{"compound": "Sc3BC3", "system": "(110) film, about 12 Å thick (on the ordered crystal's own axes), with Hf for the outermost Sc", "method": "DFT-HSE06", "calculated electronic band gap [eV]": 0.00}
{"compound": "Mo6Fe11C5", "space_group": "C2/m", "method": "DFT-r2SCAN", "logarithmic volume derivative of the magnetic moment": 1.03, "K [GPa]": 211}
{"compound": "AlP(110)/LaAsTe(001)", "method": "r2SCAN+rVV10 with HSE06 band edges", "valence band offset E_v(AlP) − E_v(LaAsTe) [eV]": -1.32, "conduction band offset E_c(AlP) − E_c(LaAsTe) [eV]": 0.492}
{"compound": "AgSiSb", "space_group": "R3m, #160", "method": "DFT-HSE06", "calculated electronic band gap [eV]": 1.02}
{"compound": "Li4SeO5", "space_group": "C2/c, #15", "system": "chlorine substituting for oxygen, 8f lattice site located at 0.18, 0.33, 0.66", "method": "r2SCAN with HSE06 band edges", "ZPL position for hole capture by a center of charge 0 [eV]": 2.94, "Franck–Condon shift for hole capture at charge 0 [eV]": 1.64, "mean phonon energy E_ph for capture of a hole by the 0 charge state [meV]": 64, "S (Huang–Rhys, lower bound) for h⁺ capture at q = 0": 25.7, "classical NMP hole-capture barrier (initial charge state 0) [eV]": 0.26, "PL peak position for radiative hole capture by the 0 charge state [eV]": 1.30}
{"compound": "Zr2CrZn16", "space_group": "R3m", "method": "DFT-r2SCAN", "E_f [eV atom⁻¹]": -0.16}
{"compound": "Cs3TlV2Cl9", "space_group": "C2/m, #12", "method": "r2SCAN+U+rVV10 shifted to the HSE06 gap", "calculated excess of the optical onset over the energy gap [eV]": 0.00, "photon energy at which the direct absorption coefficient reaches 10 μm⁻¹ [eV]": 0.76}
{"compound": "AgMgCl4", "space_group": "P21/c", "method": "r2SCAN+rVV10", "Curie–Weiss temperature [K]": -14}
{"compound": "chernovite-(Y) (YAsO4)", "system": "T = 600 K", "method": "DFT-r2SCAN", "median heat-carrier MFP [nm]": 16, "median heat-carrier speed [km s⁻¹]": 3.5, "τ_median of heat-conducting phonons [ps]": 4.3}
{"compound": "ordered Rb1.5Li0.5MnBr4", "space_group": "P-3m1, #164", "method": "r2SCAN+U+rVV10", "average atomic basin volume of rubidium from Bader analysis [Å3]": 30.6, "average atomic basin volume of lithium from Bader analysis [Å3]": 3.9, "average atomic basin volume of manganese from Bader analysis [Å3]": 14.7, "average atomic basin volume of bromine from Bader analysis [Å3]": 42.7}
{"compound": "HfPtZn11", "space_group": "C2/m, #12", "method": "DFT-r2SCAN", "ε″ (interband, 0.5 eV)": 84, "ε″ (interband, 0.75 eV)": 67, "ε″ (interband, 1 eV)": 47, "ε″ (interband, 1.25 eV)": 32, "ε″ (interband, 1.5 eV)": 24, "ε″ (interband, 2 eV)": 20}
{"compound": "CsNa2TaSe3O", "space_group": "Cm, #8", "system": "under 3 GPa pressure", "method": "G0W0+BSE", "binding energy E_b of the lowest-energy direct exciton [eV]": 0.919, "first bright exciton energy E_X [eV]": 3.885, "index of refraction n at a wavelength of 589 nm accounting for electron-hole attraction": 2.206}
{"compound": "SrSnOSe", "space_group": "Pnma, #62", "method": "r2SCAN+rVV10", "E_f [eV atom⁻¹]": -1.83}
{"compound": "MoPdAu", "space_group": "I4mm, #107", "method": "DFT-r2SCAN", "hyperbolic bandwidth [eV]": 0.00, "average imaginary part of the interband relative permittivity (800–2500 nm)": 56}
{"compound": "SrBiSbO6", "space_group": "P-31c", "system": "at 300 K", "method": "DFT-r2SCAN", "intragranular κ_lat along the a axis (grain size 100 nm) [W m⁻¹ K⁻¹]": 5.2, "phonon thermal conductivity in the b direction inside one 100 nm grain [W m⁻¹ K⁻¹]": 5.2, "intragrain lattice thermal conductivity along c for a grain size of 100 nm [W m⁻¹ K⁻¹]": 2.3}
{"compound": "InCuSnS3", "space_group": "P2_1/m, #11", "method": "DFT-PBEsol", "⟨d_NN⟩ (In site, 6-fold coordination) [angstrom]": 2.661}
{"compound": "Ge9Se80S11 glass", "method": "r2SCAN+rVV10", "remark": "a learned potential made the glass", "mass per unit volume [g cm⁻³]": 3.979, "Young's modulus [GPa]": 11.590, "mean number of nearest neighbours": 2.187, "mean nearest-neighbour bond distance [angstrom]": 2.336, "formation energy per atom [eV atom⁻¹]": 0.009}
{"compound": "Zn2NCl", "space_group": "Pna2_1, #33", "method": "DFT-r2SCAN", "remark": "signs depend on the cell's orientation", "r13 (electronic contribution) [pm/V]": -0.45, "r23 (electronic contribution) [pm/V]": -0.61, "r33 (electronic contribution) [pm/V]": 1.24, "r51 (electronic contribution) [pm/V]": -0.43, "r42 (electronic contribution) [pm/V]": -0.61}
{"compound": "Cm2(CN2)NCl", "space_group": "Cmmm, #65", "method": "r2SCAN shifted to the HSE06 gap", "n(0)": 2.29, "clamped-ion dielectric permittivity ε(∞)": 5.24, "n(589 nm)": 2.39, "static electronic birefringence": 0.121, "Δn at 589 nm": 0.123, "photon energy at which the direct absorption coefficient reaches 1 μm⁻¹ [eV]": 3.32}
{"compound": "C15H11Cl2NO4", "space_group": "P-1, #2", "method": "r2SCAN+rVV10", "2p-projected electron count per N site in the occupied bands": 1.8, "N 2p-band center vs. VBM (occupied states) [eV]": -8.26, "3p-projected electron count per Cl site in the occupied bands": 5.1, "Cl 3p-band center vs. VBM (occupied states) [eV]": -2.86}
{"compound": "Cs2AmF6", "space_group": "P-3m1", "method": "DFT-r2SCAN", "valence-band effective DOS at room temperature [cm^-3]": 1.6e+21, "energy offset ΔE to the next same-spin valence band [eV]": 0.33, "depth of the opposite-spin valence-band top below the VBM [eV]": 2.16}
{"compound": "NaPuCl6", "space_group": "P-31m, #162", "method": "r2SCAN+rVV10", "magnitude of the Pu spin magnetic moment with spin-orbit coupling [μ_B]": 2.96}
{"compound": "BaAgAlF6", "space_group": "P312, #149", "method": "DFT-r2SCAN", "effective hole mass parallel to the ab plane [m_0]": 30}
{"compound": "RbPbMgCl6", "space_group": "P-31c, #163", "method": "r2SCAN+rVV10", "energy above hull (E_hull) [meV/atom]": 90, "cohesive energy (E_coh) [eV atom⁻¹]": 3.23, "crystal density [g cm⁻³]": 3.15, "E_form (SOC) [eV atom⁻¹]": -1.684}